DFT results

| crystal | symmetry | functional | result |
|---|---|---|---|
| MgHg3O4 | P-43m | HSE06 | volume of the unit cell 127.8 Å³; number of formula units Z 1 |
| RbLi2As | Pmmn | r2SCAN | unit cell volume 200.4 Å³; number of atoms in the cell 8; volume per atom 25.05 Å³ |
| Mg6TiO8 | Fm-3m | r2SCAN | volume of the unit cell 595.4 Å³; number of atoms in the cell 60 |
| SiO2 | I-4 | PET-OMAD-S (machine-learned potential) | unit cell volume 390.4 Å³; number of formula units Z 8 |
| C12H8N4O2 | C2/m | HSE06+D3(BJ) | cell volume 506.8 Å³; number of atoms in the cell 52; volume per atom 9.746 Å³ |
| Si2Te | Cmcm | r2SCAN+D4 | unit-cell volume (12 atoms) 312.5 Å³ |
| W5MoNi2 | P-4m2 | HSE06 | unit cell volume (8 atoms) 115.6 Å³ |
| RuCuAl3 | I4mm | PBEsol | unit cell volume (Z = 2) 135.2 Å³ |
| CaBeVN3 | P21 | HSE06 | unit cell volume (12 atoms) 134.3 Å³; volume per atom 11.19 Å³ |
| Ag2BrCl | P4/mmm | LDA | unit cell volume (4 atoms) 83.81 Å³; volume per atom 20.95 Å³ |
| Mg2Zn3S3O2 | P1 | MACE-MPA-0+D3(BJ) (machine-learned potential) | unit cell volume (Z = 1) 164.7 Å³ |
| Au6InSn | Cmmm | PBEsol | volume of the unit cell (16 atoms) 299.7 Å³; volume per atom 18.73 Å³ |
| Li4SrSe2I2 | P4/mmm | RPBE | volume of the conventional unit cell 276.6 Å³; number of atoms in the cell 9 |
| SnMo3S6Te2 | P3m1 | HSE06+D3(BJ) | unit cell volume 229.7 Å³; number of atoms in the cell 12 |
| face-centered cubic Rh | - | r2SCAN | volume of the conventional unit cell 54.88 Å³; number of atoms in the cell 4 |
| beta-BaZrF6 | - | r2SCAN+D3(BJ) | volume of the unit cell 474.0 Å³; number of atoms in the cell 32; volume per atom 14.81 Å³ |